Computed values

r²SCAN gives Hf3Ti3GeSi2 in #189 an energy above hull of 23 meV/atom, a cohesive energy of 5.92 eV/atom, a states at Fermi level of 0.46 per eV per atom, an unenhanced Sommerfeld coefficient of 9.63 mJ/(mol K²), a density of 8.62 g/cm³ and a formation energy with spin-orbit coupling of -0.768 eV/atom. r²SCAN gives YCo5Ge3 in Cmcm an energy above hull of 82 meV/atom, a cohesive energy of 4.63 eV/atom, a states at Fermi level of 0.47 per eV per atom, an unenhanced Sommerfeld coefficient of 9.90 mJ/(mol K²) and a density of 7.62 g/cm³. r²SCAN gives La2Cu3ZnGa4 in P-4m2 an energy above hull of 13 meV/atom, a cohesive energy of 3.75 eV/atom, a states at Fermi level of 0.49 per eV per atom, an unenhanced Sommerfeld coefficient of 11.6 mJ/(mol K²) and a density of 7.26 g/cm³. r²SCAN+rVV10 gives Ta2Te3S in P-1 an energy above hull of 51 meV/atom, a cohesive energy of 5.13 eV/atom, a states at Fermi level of 0.36 per eV per atom, an unenhanced Sommerfeld coefficient of 5.16 mJ/(mol K²), a density of 8.45 g/cm³ and a formation energy with spin-orbit coupling of -0.590 eV/atom. r²SCAN gives PdAgZnGa in #216 an energy above hull of 77 meV/atom, a cohesive energy of 3.10 eV/atom, a states at Fermi level of 0.28 per eV per atom, an unenhanced Sommerfeld coefficient of 2.60 mJ/(mol K²) and a density of 9.68 g/cm³. r²SCAN predicts that Au8In3Ga2 in #12 has an energy above hull of 54 meV/atom, a cohesive energy of 3.24 eV/atom, a states at Fermi level of 0.30 per eV per atom, an unenhanced Sommerfeld coefficient of 9.2 mJ/(mol K²), a density of 13.17 g/cm³ and a formation energy with spin-orbit coupling of -0.149 eV/atom. r²SCAN predicts that CaMgCu in Cmcm has an energy above hull of 32 meV/atom, a cohesive energy of 2.65 eV/atom, a states at Fermi level of 0.51 per eV per atom, an unenhanced Sommerfeld coefficient of 3.63 mJ/(mol K²) and a density of 3.11 g/cm³. r²SCAN gives Li4Ca5Pt4 in I4/m an energy above hull of 19 meV/atom, a cohesive energy of 3.73 eV/atom, a states at Fermi level of 0.40 per eV per atom, an unenhanced Sommerfeld coefficient of 12.2 mJ/(mol K²), a density of 6.08 g/cm³ and a formation energy with spin-orbit coupling of -0.652 eV/atom. r²SCAN gives Y5Ag4Au in #123 an energy above hull of 4 meV/atom, a cohesive energy of 4.00 eV/atom, a states at Fermi level of 0.55 per eV per atom, an unenhanced Sommerfeld coefficient of 12.9 mJ/(mol K²), a density of 7.53 g/cm³ and a formation energy with spin-orbit coupling of -0.453 eV/atom. r²SCAN gives ScHfZnAl in #216 an energy above hull of 107 meV/atom, a cohesive energy of 4.20 eV/atom, a states at Fermi level of 0.45 per eV per atom, an unenhanced Sommerfeld coefficient of 4.24 mJ/(mol K²), a density of 7.13 g/cm³ and a formation energy with spin-orbit coupling of -0.332 eV/atom. r²SCAN gives LaCu2As2 in P4/nmm an energy above hull of 53 meV/atom, a cohesive energy of 4.24 eV/atom, a states at Fermi level of 0.18 per eV per atom, an unenhanced Sommerfeld coefficient of 2.05 mJ/(mol K²) and a density of 7.48 g/cm³. r²SCAN gives Au4GeBi2 in #11 an energy above hull of 66 meV/atom, a cohesive energy of 3.10 eV/atom, a states at Fermi level of 0.36 per eV per atom, an unenhanced Sommerfeld coefficient of 5.88 mJ/(mol K²), a density of 13.21 g/cm³ and a formation energy with spin-orbit coupling of 0.082 eV/atom. r²SCAN predicts that BaIn5 in P6/mmm has an energy above hull of 79 meV/atom, a cohesive energy of 2.69 eV/atom, a states at Fermi level of 0.52 per eV per atom, an unenhanced Sommerfeld coefficient of 7.32 mJ/(mol K²) and a density of 6.65 g/cm³. r²SCAN predicts that GaNb4Se4S4 in #216 has an energy above hull of 92 meV/atom, a cohesive energy of 4.92 eV/atom, a states at Fermi level of 0.48 per eV per atom, an unenhanced Sommerfeld coefficient of 14.7 mJ/(mol K²) and a density of 5.56 g/cm³. r²SCAN+rVV10 gives stannite Cu2ZnGeTe4 an energy above hull of 14 meV/atom, a cohesive energy of 3.21 eV/atom, a states at Fermi level of 0.04 per eV per atom, an unenhanced Sommerfeld coefficient of 0.64 mJ/(mol K²), a density of 6.01 g/cm³ and a formation energy with spin-orbit coupling of -0.197 eV/atom. In experiments on it, the density is 6.067 g/cm³ (stannite, 300 K, X-ray). r²SCAN gives CaAg3Zn2 in #63 an energy above hull of 36 meV/atom, a cohesive energy of 2.45 eV/atom, a states at Fermi level of 0.37 per eV per atom, an unenhanced Sommerfeld coefficient of 5.22 mJ/(mol K²) and a density of 6.90 g/cm³. r²SCAN predicts that A15 Ta3Au has an energy above hull of 55 meV/atom, a cohesive energy of 6.88 eV/atom, a states at Fermi level of 1.47 per eV per atom, an unenhanced Sommerfeld coefficient of 13.88 mJ/(mol K²), a density of 17.37 g/cm³ and a formation energy with spin-orbit coupling of -0.098 eV/atom. r²SCAN predicts that Sr2Cu12Zn5 in R-3m has an energy above hull of 48 meV/atom, a cohesive energy of 3.11 eV/atom, a states at Fermi level of 0.38 per eV per atom, an unenhanced Sommerfeld coefficient of 16.9 mJ/(mol K²) and a density of 7.49 g/cm³. r²SCAN gives Ca4Ag5Ge3 in #8 an energy above hull of 14 meV/atom, a cohesive energy of 3.32 eV/atom, a states at Fermi level of 0.31 per eV per atom, an unenhanced Sommerfeld coefficient of 8.6 mJ/(mol K²) and a density of 5.81 g/cm³. r²SCAN+rVV10 predicts that TiTaTe4 in C2/m has an energy above hull of 18 meV/atom, a cohesive energy of 4.49 eV/atom, a states at Fermi level of 0.53 per eV per atom, an unenhanced Sommerfeld coefficient of 7.56 mJ/(mol K²), a density of 7.46 g/cm³ and a formation energy with spin-orbit coupling of -0.607 eV/atom. r²SCAN predicts that EuMgPb2 in #123 has an energy above hull of 33 meV/atom, a cohesive energy of 2.84 eV/atom, a states at Fermi level of 0.49 per eV per atom, an unenhanced Sommerfeld coefficient of 4.60 mJ/(mol K²), a density of 8.76 g/cm³ and a formation energy with spin-orbit coupling of -0.474 eV/atom. r²SCAN+rVV10 gives Ag2TaSe4 in #111 an energy above hull of 121 meV/atom, a cohesive energy of 4.01 eV/atom, a states at Fermi level of 0.79 per eV per atom, an unenhanced Sommerfeld coefficient of 13.09 mJ/(mol K²), a density of 5.97 g/cm³ and a formation energy with spin-orbit coupling of -0.368 eV/atom. r²SCAN predicts that Y2Mn3FeSi4 in P-4m2 has an energy above hull of 0.0 meV/atom, a cohesive energy of 4.75 eV/atom, a states at Fermi level of 0.56 per eV per atom, an unenhanced Sommerfeld coefficient of 13.2 mJ/(mol K²) and a density of 5.19 g/cm³. r²SCAN predicts that Ca2FeRh2 in #71 has an energy above hull of 19 meV/atom, a cohesive energy of 4.25 eV/atom, a states at Fermi level of 0.42 per eV per atom, an unenhanced Sommerfeld coefficient of 4.95 mJ/(mol K²) and a density of 5.69 g/cm³. r²SCAN predicts that MgIr2Ge in #63 has an energy above hull of 82 meV/atom, a cohesive energy of 5.31 eV/atom, a states at Fermi level of 0.67 per eV per atom, an unenhanced Sommerfeld coefficient of 6.28 mJ/(mol K²), a density of 13.44 g/cm³ and a formation energy with spin-orbit coupling of -0.324 eV/atom. r²SCAN gives BaRuZn2Ga in P4/mmm an energy above hull of 0.0 meV/atom, a cohesive energy of 3.16 eV/atom, a states at Fermi level of 0.36 per eV per atom, an unenhanced Sommerfeld coefficient of 4.25 mJ/(mol K²) and a density of 6.34 g/cm³. r²SCAN+rVV10 predicts that La4As3Te in #47 has an energy above hull of 19 meV/atom, a cohesive energy of 5.44 eV/atom, a states at Fermi level of 0.28 per eV per atom, an unenhanced Sommerfeld coefficient of 5.20 mJ/(mol K²), a density of 6.19 g/cm³ and a formation energy with spin-orbit coupling of -1.865 eV/atom. r²SCAN predicts that Ba2In2Sn7 in #12 has an energy above hull of 128 meV/atom, a cohesive energy of 3.15 eV/atom, a states at Fermi level of 0.38 per eV per atom, an unenhanced Sommerfeld coefficient of 9.8 mJ/(mol K²), a density of 6.18 g/cm³ and a formation energy with spin-orbit coupling of -0.275 eV/atom. r²SCAN predicts that W3MnB4 in #25 has an energy above hull of 5 meV/atom, a cohesive energy of 6.89 eV/atom, a states at Fermi level of 0.30 per eV per atom, an unenhanced Sommerfeld coefficient of 5.68 mJ/(mol K²), a density of 13.55 g/cm³ and a formation energy with spin-orbit coupling of -0.386 eV/atom. r²SCAN gives Hf4Pd in I4/mmm an energy above hull of 43 meV/atom, a cohesive energy of 6.17 eV/atom, a states at Fermi level of 0.90 per eV per atom, an unenhanced Sommerfeld coefficient of 10.55 mJ/(mol K²), a density of 13.19 g/cm³ and a formation energy with spin-orbit coupling of -0.267 eV/atom. r²SCAN gives Ta4Mn2Si5 in #72 an energy above hull of 44 meV/atom, a cohesive energy of 6.11 eV/atom, a states at Fermi level of 0.38 per eV per atom, an unenhanced Sommerfeld coefficient of 9.9 mJ/(mol K²), a density of 10.3 g/cm³ and a formation energy with spin-orbit coupling of -0.506 eV/atom. r²SCAN gives Au2InAl in P21/m an energy above hull of 33 meV/atom, a cohesive energy of 3.52 eV/atom, a states at Fermi level of 0.25 per eV per atom, an unenhanced Sommerfeld coefficient of 2.40 mJ/(mol K²), a density of 11.71 g/cm³ and a formation energy with spin-orbit coupling of -0.331 eV/atom.